DFT-PBEsol run on Ti2MoGe6 (space group C222), +0.5% biaxial strain in the (001) plane finished: atomic volume = 15.3 Å³ per atom
DFT-r2SCAN run on BaCl2·H2O (space group Pnma) finished: atomic volume = 18.9 Å³ per atom